First-principles data

Fm-3m MgO(100) on F-43m YNiSb(110), fit 3 by r2SCAN+rVV10 => interfacial work of separation 0.680 J m⁻², shortest interfacial contact distance 2.35 Å, interface dipole -1.23 eV
cubic scandium antimonide (100)/rhombohedral trinickel diselenide (10-11) by r2SCAN+rVV10 => interfacial work of separation 1.42 J m⁻², shortest interfacial contact distance 2.59 Å, work function difference (ScSb minus Ni3Se2) -0.319 eV
rhombohedral strontium nitride bromide (0001)/tetragonal copper gallium diselenide (101) by r2SCAN+rVV10 => interfacial work of separation 0.430 J m⁻², shortest interfacial contact distance 2.51 Å, interface dipole -0.397 eV
tin (100) in contact with zirconia (−111) (baddeleyite structure) by r2SCAN+rVV10 (remark: this method failed a lab check: a work of adhesion's change between two substrates) => interfacial work of separation 0.66 J m⁻², work of adhesion (lesser of the work of separation and twice the metal surface energy) 0.66 J m⁻², contact angle 84 deg
hexagonal zirconium (10-11)/rhombohedral thallium bismuth telluride (01-12) by r2SCAN+rVV10 (remark: this method failed a lab check: work of separation) => interfacial work of separation 2.19 J m⁻²
P63mc AlN(10-10) on P42/mnm MgF2(110) by r2SCAN+rVV10 => interfacial work of separation 1.60 J m⁻², shortest interfacial contact distance 1.79 Å, interface dipole -0.45 eV
tetragonal copper gallium sulfide (110)/rhombohedral lanthanum aluminate (11-20) by r2SCAN+rVV10 => interfacial work of separation 1.34 J m⁻², shortest interfacial contact distance 1.88 Å, interface dipole 1.40 eV
nickel (111) in contact with hafnium oxide (100) (polar orthorhombic hafnia structure) by r2SCAN+rVV10 (remark: this method failed a lab check: a work of adhesion's change between two substrates) => interfacial work of separation 1.42 J m⁻², work of adhesion (lesser of the work of separation and twice the metal surface energy) 1.42 J m⁻², contact angle 115 deg
P21/m ZrS3(001) on F-43m GaAs(110) by r2SCAN+rVV10 => interfacial work of separation 0.264 J m⁻², shortest interfacial contact distance 3.38 Å, interface dipole 0.0376 eV
cubic iron (100)/cubic strontium oxide (100), coincidence cell 2 by r2SCAN+rVV10 (remark: this method failed a lab check: work of separation) => interfacial work of separation 0.824 J m⁻²
cubic indium phosphide (111)B/indium monoselenide (0001) [P63/mmc] by r2SCAN+rVV10 => interfacial work of separation 0.351 J m⁻², shortest interfacial contact distance 2.69 Å, interface dipole 0.329 eV
cubic Pd16S7 (110)/cubic dititanium carbide (110) by r2SCAN+rVV10 => interfacial work of separation 5.29 J m⁻², shortest interfacial contact distance 2.42 Å, work function difference (Pd16S7 minus Ti2C) 1.30 eV
orthorhombic molybdenum diphosphide (010)/tetragonal tantalum phosphide (101) by r2SCAN+rVV10 => interfacial work of separation 2.01 J m⁻², shortest interfacial contact distance 2.08 Å, work function difference (MoP2 minus TaP) 0.25 eV
hexagonal vanadium diboride (10-11)/orthorhombic chromium monoboride (111) by r2SCAN+rVV10 => interfacial work of separation 3.71 J m⁻², shortest interfacial contact distance 1.76 Å, work function difference (VB2 minus CrB) -0.41 eV
tetragonal zinc silicon arsenide (100)/cubic silicon (100), coincidence cell 2 by r2SCAN+rVV10 => interfacial work of separation 1.62 J m⁻², shortest interfacial contact distance 2.37 Å, interface dipole 0.22 eV
cubic zirconia (111)/tetragonal zinc tin antimonide (101) by r2SCAN+rVV10 => interfacial work of separation 0.42 J m⁻², shortest interfacial contact distance 2.06 Å, interface dipole -0.61 eV
cubic ErMg (100)/monoclinic lanthanum disilicate (011) by r2SCAN+rVV10 (remark: this method failed a lab check: work of separation) => interfacial work of separation 1.25 J m⁻²
R-3m PtCoO2(0001) on R-3c Ga2O3(0001) by r2SCAN+rVV10 (remark: this method failed a lab check: work of separation) => interfacial work of separation 3.01 J m⁻²
rhombohedral gallium oxide (10-11)/rhombohedral KLaTe2 (10-14) by r2SCAN+rVV10 => interfacial work of separation 0.83 J m⁻², shortest interfacial contact distance 2.32 Å, interface dipole 1.21 eV
P63/mmc TiSe(10-10) on P-4m2 AlGaAs2(100) [zincblende (110)] by r2SCAN+rVV10 (remark: this method failed a lab check: work of separation) => interfacial work of separation 0.679 J m⁻²
monoclinic hafnium oxide (10-1)/tetragonal BaAu2O4 (100) by r2SCAN+rVV10 => interfacial work of separation 2.09 J m⁻², shortest interfacial contact distance 1.94 Å, interface dipole -0.132 eV
cubic NbRuSb (110)/cubic germanium telluride (100), coincidence cell 2 by r2SCAN+rVV10 => interfacial work of separation 1.60 J m⁻², shortest interfacial contact distance 2.53 Å, interface dipole -0.426 eV
cubic MgAg (110)/tetragonal Zr3Si (110) by r2SCAN+rVV10 => interfacial work of separation 2.69 J m⁻², shortest interfacial contact distance 2.85 Å, work function difference (MgAg minus Zr3Si) 0.40 eV
tetragonal copper tungsten sulfide (001)/trigonal SrMg2As2 (0001) by r2SCAN+rVV10 => interfacial work of separation 0.470 J m⁻², shortest interfacial contact distance 2.66 Å, interface dipole 0.269 eV
hexagonal SrCuAs (10-10)/tetragonal Rb2HgO2 (001) by r2SCAN+rVV10 => interfacial work of separation 0.683 J m⁻², shortest interfacial contact distance 1.96 Å, interface dipole 2.41 eV
cubic cuprous oxide (111)/orthorhombic potassium cuprate(III) (110) by r2SCAN+rVV10 => interfacial work of separation 0.904 J m⁻², shortest interfacial contact distance 1.83 Å, interface dipole 1.98 eV
Pm-3m VTc(111) on P4/nmm CuMnAs(100) by r2SCAN+rVV10 => interfacial work of separation 3.48 J m⁻², shortest interfacial contact distance 2.45 Å, work function difference (VTc minus CuMnAs) -0.12 eV
P63/mmc MoSe2(0001) on P63/mmc WSe2(0001), fit 2 by r2SCAN+rVV10 => interfacial work of separation 0.321 J m⁻², shortest interfacial contact distance 3.52 Å, interface dipole 0.0307 eV
Ag(111) on TiAl-ended Ti3AlN(001) (antiperovskite structure) by r2SCAN+rVV10 => interfacial work of separation 2.50 J m⁻², work of adhesion (lesser of the work of separation and twice the metal surface energy) 2.48 J m⁻², contact angle 0 deg, metal–substrate distance 2.34 Å
cubic erbium arsenide (100)/cubic ScRh3 (100) by r2SCAN+rVV10 => interfacial work of separation 3.92 J m⁻², shortest interfacial contact distance 2.55 Å, work function difference (ErAs minus ScRh3) -0.86 eV
cubic ruthenium disulfide (100)/cubic indium phosphide (100) by r2SCAN+rVV10 => interfacial work of separation 1.44 J m⁻², shortest interfacial contact distance 2.48 Å, interface dipole 0.395 eV
monoclinic cobalt monogermanide (100)/cubic Bi12GeO20 (110) by r2SCAN+rVV10 (remark: this method failed a lab check: work of separation) => interfacial work of separation 1.16 J m⁻²